First-principles data

* TiW (111) [bcc (111)]/YSF (0001) interface: r²SCAN+rVV10 (remark: this method failed a lab check: work of separation) interface separation energy 1.79 J/m²
* Li2AgSb (110)/BP (110) interface: r²SCAN+rVV10 interface separation energy 1.16 J/m², minimum interfacial distance 2.39 Å, dipole-induced potential shift at the interface -1.12 eV
* HfIr3 (100)/cubic ZnS (100) interface, fit 2: r²SCAN+rVV10 (remark: this method failed a lab check: work of separation) interface separation energy 3.04 J/m²
* Mo2C (010)/NiS (02-21) interface: r²SCAN+rVV10 interface separation energy 3.25 J/m², minimum interfacial distance 1.90 Å, contact potential across the interface -0.975 eV
* Sn (110)/NbSb2 (20-1) interface, fit 2: r²SCAN+rVV10 interface separation energy 1.23 J/m², minimum interfacial distance 2.85 Å, contact potential across the interface -0.296 eV
* cubic TaN (100)/InGaAs2 (100) [zincblende (110)] interface: r²SCAN+rVV10 (remark: this method failed a lab check: work of separation) interface separation energy 1.36 J/m²
* V2O5 (001)/Li2CeP2 (0001) interface: r²SCAN+rVV10 interface separation energy 1.16 J/m², minimum interfacial distance 1.62 Å, dipole-induced potential shift at the interface 3.93 eV
* Fm-3m Ir(110) on Pnma YScO3(100): r²SCAN+rVV10 (remark: this method failed a lab check: work of separation) interface separation energy 2.15 J/m²
* Fm-3m CaO(100) on R-3m SrZrN2(10-14): r²SCAN+rVV10 interface separation energy 1.83 J/m², minimum interfacial distance 2.40 Å, dipole-induced potential shift at the interface -0.479 eV
* P212121 ZnO2H2(010) on P63/mmc MoTe2(0001): r²SCAN+rVV10 interface separation energy 0.39 J/m², minimum interfacial distance 2.88 Å, dipole-induced potential shift at the interface 0.73 eV
* Ni3B (001)/V2O5 (001) interface: r²SCAN+rVV10 (remark: this method failed a lab check: work of separation) interface separation energy 1.47 J/m²
* PtSi (210) with a Pb (111) overlayer: r²SCAN+rVV10 work of interfacial separation per unit area 1.41 J/m², adhesion energy Wad (capped at twice the metal's surface energy) 0.93 J/m², equilibrium wetting angle θeq 0 °, interface distance d_int 1.95 Å
* NbRh3 (110)/cubic La2O3 (110) interface: r²SCAN+rVV10 (remark: this method failed a lab check: work of separation) interface separation energy 2.44 J/m²
* Nd2O3 (0001)/NaF (100) interface: r²SCAN+rVV10 interface separation energy 0.580 J/m², minimum interfacial distance 2.31 Å, dipole-induced potential shift at the interface 1.13 eV
* Pd3S (110)/OsSb2 (010) interface, fit 4: r²SCAN+rVV10 (remark: this method failed a lab check: work of separation) interface separation energy 2.35 J/m²
* MgCN2 (01-12)/tetragonal GeO2 (101) interface: r²SCAN+rVV10 interface separation energy 0.846 J/m², minimum interfacial distance 1.98 Å, dipole-induced potential shift at the interface -1.27 eV